Calculated properties

Task: estimate the r²SCAN result for rhombohedral ThPaO4 (R-3m, no. 166).
Answer: heat of formation -4.00 eV per atom

Q: What does r²SCAN+rVV10 give for Tl2CuPa2S6 (C2/m)?
A: The heat of formation is -1.20 eV per atom.

Q: What does MACE-MPA-0 (machine-learned potential) give for orthorhombic LuScMn2Ru2Ge4 (C222, no. 21)?
A: The heat of formation is -0.53 eV per atom.

Task: estimate the r²SCAN result for monoclinic Ga7C (C2/m, no. 12).
Answer: heat of formation 0.04 eV per atom

Q: What does r²SCAN+rVV10 give for Cu2GeTe2Se (Cmc21)?
A: The heat of formation is -0.12 eV per atom.

Q: What does r²SCAN+rVV10 give for rhombohedral RbNa2NpI6 (R3, no. 146)?
A: The heat of formation is -1.46 eV per atom.

Q: What does MS-PBEl give for Ru3Rh4Co (Amm2) (remark: doubtful: it includes the strain energy of another functional's geometry)?
A: The heat of formation is 0.09 eV per atom.

Q: What does r²SCAN give for orthorhombic NbAs (niobium arsenide) (Cmcm, no. 63)?
A: The heat of formation is -0.71 eV per atom.

Task: estimate the r²SCAN result for triclinic Li6Sn2O7 (P-1, no. 2).
Answer: heat of formation -2.04 eV per atom

Q: What does HSE06 give for tetragonal Mg2V2Zr (I4/mmm, no. 139) (remark: not the ground state; doubtful)?
A: The heat of formation is 0.37 eV per atom.

Q: What does PET-MAD-S 1.6 (machine-learned potential) give for TiRh2In (P4/mmm) (remark: doubtful: it relaxed to a cell whose proportions differ from the given one's by over 8%)?
A: The heat of formation is -0.79 eV per atom.

Task: estimate the PBEsol result for cubic Ti6PdCd (Pm-3, no. 200).
Answer: heat of formation -0.19 eV per atom

Q: What does rSCAN give for tetragonal ZrTi2VGe2 (P4mm, no. 99) (remark: doubtful: it includes the strain energy of another functional's geometry)?
A: The heat of formation is -0.54 eV per atom.

Task: estimate the PBEsol+SOC result for tetragonal YAu3P (P4mm, no. 99) (remark: doubtful: it includes the strain energy of another functional's geometry).
Answer: heat of formation -0.54 eV per atom

Task: estimate the r²SCAN result for tetragonal CrPd6Pt (P4/mmm, no. 123).
Answer: heat of formation -0.09 eV per atom

Q: What does r²SCAN give for BaSr3Co2Pd2N2 (Fmmm)?
A: The heat of formation is -0.48 eV per atom.